r2SCAN gives LaAlSi (I-4m2) a bulk modulus B of 81 GPa.
r2SCAN+rVV10+SOC gives La2AgAuIn4 (Amm2) a calculated E_g of 0.00 eV.
r2SCAN+U gives NiGeF6 (R-3) a mean Ni on-site force constant of 220 N/m, a mean Ge on-site force constant of 591 N/m and a mean F on-site force constant of 170 N/m.
r2SCAN gives CuBO2 (I-42d) an E(VB) − E(VB−1) of 0.00 eV.
r2SCAN predicts that Sr2Ni9Ga (Cmmm) has an average Bader volume of Sr of 16.1 Å3, an average Bader volume of Ni of 13.9 Å3 and an average Bader volume of Ga of 15.2 Å3.
r2SCAN with spin–orbit coupling gives Cs2NaAlCl6 (Fm-3m) an E_g (r2SCAN+SOC) of 4.90 eV.
GW (G₀W₀@r2SCAN) gives K2NbSbO6 (Fm-3m) (on the lattice of K2NbBiO6) a calculated minimum vertical band gap of 3.289 eV.
PET-OMat (a learned potential that was trained on PBE), at its own relaxed structure and not DFT's predicts that pyrite-type OsSe2 has a ΔE_f of -0.17 eV atom⁻¹. Experimentally, OsSe2 (Pa-3) has a formation enthalpy of -28.7 kcal/mol, or -0.415 eV/atom (298 K).
rev-vdW-DF2 predicts that Sc2In4TeS7 (Pm) has a calculated E_g of 0.00 eV.
r2SCAN+rVV10 predicts that Cs4Y3NpSe8 (R-3m) has a principal component of the electric field gradient at the yttrium site of 1.59 ×10²¹ V/m² and an asymmetry parameter of the electric field gradient at Y of 0.17.
HSE06 with spin–orbit coupling gives Ba3Hf2Se7 (I4/mmm) a Seebeck coefficient α at 600 K without doping of -603 μV/K and a Seebeck coefficient α at 900 K without doping of -441 μV/K.
r2SCAN+rVV10 predicts that MoI3 (Pmmn) has a ΔE_f of -0.37 eV atom⁻¹. Experiment gives MoI3 (phase not stated) a formation enthalpy of -113 kJ/mol.
r2SCAN gives a (100) slab of Ag4Cd3Sn (Pmma) a surface energy per unit area of 0.66 J/m2.
AM05 gives NbAg (P4/mmm) a ΔE_f of 0.24 eV atom⁻¹.
r2SCAN predicts that CaHgTi2O6 (C2/c) has a ΔE_f of -2.75 eV atom⁻¹.
r2SCAN+rVV10 predicts that Cs4As2S5 (Cm) has an electron effective mass of 1.30 m0.
r2SCAN predicts that LaIr2Ga2 (P4/nmm) has an imaginary dielectric function ε_2 (interband only) at 3 eV of 15 and an imaginary dielectric function ε_2 (interband only) at 5 eV of 7.4.
r2SCAN predicts that RbLi2(BH4)3 (P6222) has a volume per atom of 10.0 A^3/atom.
r2SCAN gives La8Cu3O16 (P-1) a m_e* (6° from [100]) of 3.6 m0, an electron effective mass m_e* at 17° to [01−1] of 4.6 m0 and an electron effective mass m_e* at 11° to [011] of 12 m0.
r2SCAN+rVV10 predicts that RbBrCl2 (R-3m) has a DOS effective mass m_d* of the conduction band of 3.3 m0, an effective density of states for electrons at T = 300 K of 1.5e+20 cm⁻³, an energy distance from the lowest conduction band to the next of 3.81 eV, a m_h* of 2.1 m0, a valence-band density-of-states effective mass of 5.8 m0 and a 300 K effective density of valence-band states N_V of 3.5e+20 cm⁻³.
r2SCAN predicts that Sc4Pd2Pt3 (C2/m) has a ħω_p (intraband, unscreened) of 3.53 eV, a lowest bare plasma energy over all polarisations of 3.33 eV, a lowest volume plasmon energy E_p of 11.46 eV, a LSPR quality factor −ε′/ε″ (λ = 633 nm) of 0.07, a solar-weighted absorptance of an optically thick sample of 44 % and a daylight transmittance of a 10 nm film of 37 %.
r2SCAN+U predicts that Cr2(PO4)I (P21/c) has a ΔE_hull of 24 meV atom⁻¹, a crystal density of 4.38 g cm⁻³ and a heat of formation with spin-orbit effects included of -1.972 eV atom⁻¹.
r2SCAN gives ScMg3Zr2 (C2/m) a width of the hyperbolic frequency range of 0.00 eV and an interband ε_2 averaged over 800–2500 nm of 47.
r2SCAN gives TiVMoCo (P4mm) a reflectivity for light of wavelength 450 nm of 57 %, a reflectivity for light of wavelength 550 nm of 60 %, a reflectivity for light of wavelength 633 nm of 64 % and a reflectivity for light of wavelength 650 nm of 65 %.
r2SCAN with HSE06 band edges predicts that Al vacancy in delafossite AgAlO2 (R-3m) (in equilibrium with the phases into which the crystal would decompose) (remark: further charges may be stable) has a charge-state +1 formation energy (E_F at the VB maximum) of 6.47 eV, a charge-state -2 formation energy (E_F at the VB maximum) of 7.15 eV and a charge-state -3 formation energy (E_F at the VB maximum) of 8.53 eV.
SevenNet-0 (machine-learned potential) gives HfNb4Mo (Amm2) a S-wave velocity of the polycrystalline material of 1.047 km s⁻¹ and an elastic-constant Debye temperature T_D of 135.1 K.
HSE06 gives a S_O-N_i pair in m-HfO2 (remark: S_O–N_i(-3) may not be converged; S_O–N_i can rearrange into a lower defect; N_i(-3) can rearrange into a lower defect; the host may rearrange around N_i(-3); N_i can rearrange into a lower defect; a level of S_O–N_i may be missing) an E_bind (S_O^{0} + N_i^{-3} -> (S_O–N_i)^{-3}, positive means attraction) of 0.45 eV.
r2SCAN predicts that CuSb2 (Pnnm) has an elastic modulus c11 of 95.2 GPa, an elastic modulus c12 of 68.7 GPa, an elastic modulus c13 of 61.7 GPa, an elastic modulus c22 of 134 GPa, an elastic modulus c23 of 36.2 GPa and an elastic modulus c33 of 111 GPa.
r2SCAN predicts that HfMnCoSn (F-43m) has a calculated E_g of 0.15 eV.
r2SCAN predicts that ZrCo5B2 (Immm) has a principal component of the electric field gradient at the zirconium site of -3.18 ×10²¹ V/m², an asymmetry parameter of the electric field gradient at Zr of 0.19, a magnitude of C_Q(Zr) of 13.5 MHz, a highest-frequency Zr NQR line of 4.03 MHz, a principal component of the electric field gradient at the boron site of 0.45 ×10²¹ V/m² and an asymmetry parameter of the electric field gradient at B of 0.09.
r2SCAN gives Ti2NbMo3 (Cmmm) a DOS at the Fermi level of 1.38 per eV per atom.
HSE06 predicts that Na on Zn's site next to a vacancy of Zn in wurtzite ZnO (P63mc) (remark: the host may rearrange around Na_Zn–v_Zn(0); shallow levels aren't counted) has a q_max (most positive stable charge) of 0 e.